Calculated properties

r²SCAN predicts that Ni7Mo6 in No. 166 (remark: the magnetic order is undecided) has a net moment of 3.40 μB/formula unit.

r²SCAN predicts that Co2CuS3 in No. 44 has a net moment of 0.00 μB/formula unit.